First-principles data

| Formula | Symmetry | Case | measured | Method | Remark | Result |
|---|---|---|---|---|---|---|
| ScBiSe3 | P21/m | - | - | DFT (r2SCAN) | - | lowest ω_opt(Γ) (< 0 if imaginary) 35.89 1/cm; ⟨ε∞⟩ 9.787; isotropically averaged refractive index n(λ → ∞) 3.128 |
| C5H8F4N2O | C2/c | at 2 GPa | - | rVV10 | - | lowest ω_opt(Γ) (< 0 if imaginary) 40.89 1/cm |
| ZrS3 | P21/m | - | - | GFN1-xTB (tight binding) | doubtful: it relaxed to a cell whose proportions differ from the given one's by over 8% | lowest ω_opt(Γ) (< 0 if imaginary) 78.37 1/cm |
| ordered CaCuSi₀.₅Ge₀.₅ | #187 | - | - | vdW-DF-cx | doubtful: it relaxed to a cell whose proportions differ from the given one's by over 8% | lowest ω_opt(Γ) (< 0 if imaginary) 82.11 1/cm |
| AlHCl | #139 | - | - | DFT-PBEsol | - | lowest ω_opt(Γ) (< 0 if imaginary) 20.32 1/cm; ⟨ε∞⟩ 4.991; isotropically averaged refractive index n(λ → ∞) 2.234; birefringence Δn (ne − no) -0.381 |
| ZnLiVO₄ | #63 | under 5 GPa | - | DFT (r2SCAN) | - | lowest ω_opt(Γ) (< 0 if imaginary) 107.3 1/cm; ⟨ε∞⟩ 4.108; isotropically averaged refractive index n(λ → ∞) 2.027 |
| NaAlTe₂ | #122 | - | - | DFT-PBEsol | - | lowest ω_opt(Γ) (< 0 if imaginary) 33.80 1/cm; ⟨ε∞⟩ 5.930; isotropically averaged refractive index n(λ → ∞) 2.435; birefringence Δn (ne − no) -0.017 |
| ordered Ba₀.₅Sr₀.₅AuGaSn₂ | #38 | - | - | DFT (r2SCAN) | - | lowest ω_opt(Γ) (< 0 if imaginary) 46.79 1/cm |
| YAgCuGa | #216 | - | - | DFT (r2SCAN) | - | lowest ω_opt(Γ) (< 0 if imaginary) 92.31 1/cm |
| BaAs2 | C2/c | - | - | DFT (r2SCAN) | doubtful | lowest ω_opt(Γ) (< 0 if imaginary) 25.87 1/cm |
| antiperovskite Sr3SnO | Pm-3m | -1.2% biaxial strain in the (001) plane | - | DFT (LDA) | - | lowest ω_opt(Γ) (< 0 if imaginary) 83.63 1/cm |
| SnO2 | Pmn21 | - | - | DFT-PBEsol | - | lowest ω_opt(Γ) (< 0 if imaginary) -25.69 1/cm |
| In₂AlPSb₂ | #8 | under 1 GPa | - | PET-OMat-S (machine-learned potential) | - | lowest ω_opt(Γ) (< 0 if imaginary) 48.56 1/cm |
| Cr₂Co | #227 | (111) in-plane biaxial strain of -1.5% | - | DFT (r2SCAN) | - | lowest ω_opt(Γ) (< 0 if imaginary) 137.2 1/cm |
| ε-titanium(II) oxide | - | (0001) in-plane biaxial strain of +3% | - | hybrid DFT (HSE06) | - | lowest ω_opt(Γ) (< 0 if imaginary) 254.9 1/cm |
| Sn₄CdPbS₂Te₄ | #8 | - | - | DFT (r2SCAN) | - | lowest ω_opt(Γ) (< 0 if imaginary) 30.77 1/cm |
| MgAuGaSe₃ | #8 | - | - | DFT-PBEsol | - | lowest ω_opt(Γ) (< 0 if imaginary) 11.64 1/cm |
| Pd₅AuSn₃ | #193 | - | - | hybrid DFT (HSE06) | - | lowest ω_opt(Γ) (< 0 if imaginary) -32.11 1/cm |
| Na3AgF3Br | Pm-3m | - | - | DFT (r2SCAN) | - | lowest ω_opt(Γ) (< 0 if imaginary) -93.20 1/cm; ⟨ε∞⟩ 2.460; isotropically averaged refractive index n(λ → ∞) 1.568; birefringence Δn (ne − no) 0.000 |
| HfPdGa₂ | #123 | - | - | DFT-PBEsol | - | lowest ω_opt(Γ) (< 0 if imaginary) 100.8 1/cm; phonon resistivity ρph perpendicular to c at room temperature 18.36 μΩ cm; ρc (phonon-limited, 300 K) 22.97 μΩ cm; electron-phonon coupling strength λ 0.520; average distance an electron travels between collisions at room temperature 5.766 nm |
| Nb₂FePtSn₂ | #122 | (100) in-plane biaxial strain of +3%, no out-of-plane cell relaxation | - | DFT (r2SCAN) | - | lowest ω_opt(Γ) (< 0 if imaginary) 82.45 1/cm |
| Au₃Cu₅ | #65 | (001) in-plane biaxial strain of +1.2% | - | DFT-PBEsol | - | lowest ω_opt(Γ) (< 0 if imaginary) 67.48 1/cm |
| Pb₄CdSTe₄ | #166 | - | - | hybrid DFT (HSE06) | - | lowest ω_opt(Γ) (< 0 if imaginary) 23.17 1/cm |
| AuZrAsO5 | C2/c | - | - | hybrid DFT (HSE06) | - | lowest ω_opt(Γ) (< 0 if imaginary) -128.5 1/cm |
| ZnSnAsSb | #24 | - | - | DFT-PBEsol | - | lowest ω_opt(Γ) (< 0 if imaginary) 49.24 1/cm; orientation-averaged phonon thermal conductivity at room temperature 9.020 W/mK; directionally averaged lattice thermal conductivity at room temperature without isotope scattering 9.184 W/mK |
| MgPt₆Cu | #225 | - | - | SG4 | - | lowest ω_opt(Γ) (< 0 if imaginary) 78.18 1/cm |
| LiCuSc2S4 | I-42m | - | - | hybrid DFT (HSE06) | - | lowest ω_opt(Γ) (< 0 if imaginary) 81.28 1/cm |
| NiAlGe | F-43m | - | - | DFT (LDA) | - | lowest ω_opt(Γ) (< 0 if imaginary) 212.0 1/cm |
| cubic cadmium monosulfide | #216 | (111) in-plane biaxial strain of +2% | CdS (phase not stated): thermal conductivity 20 W/(m K) (along c, 300 K, impurities at least 1e16 cm-3); unstrained CdS (greenockite, P63mc): thermal conductivity 14 W/(m K) (in the basal plane); unstrained CdS (hexagonal, P63mc): thermal conductivity 15.9 W/(m K) (single crystal, 298 K) | DFT-PBEsol | - | lowest ω_opt(Γ) (< 0 if imaginary) 223.7 1/cm; orientation-averaged phonon thermal conductivity at room temperature 16.63 W/mK; κ_lat ⊥ c at room temperature 17.13 W/mK; κL,c(300 K) 15.62 W/mK; directionally averaged lattice thermal conductivity at room temperature without isotope scattering 17.47 W/mK |
| cubic antiperovskite Sr₃GeO | - | at the lattice parameters of Sr₃SnO | - | DFT-PBEsol | doubtful | lowest ω_opt(Γ) (< 0 if imaginary) 53.30 1/cm |
| In₂Al₂NP₃ | #25 | [010] axis strained uniaxially by +1.5% | - | DFT-PBEsol | - | lowest ω_opt(Γ) (< 0 if imaginary) 67.64 1/cm |
| Hg₅Be₂Te₇ | #166 | - | - | PET-OMat-S (machine-learned potential) | - | lowest ω_opt(Γ) (< 0 if imaginary) -135.0 1/cm |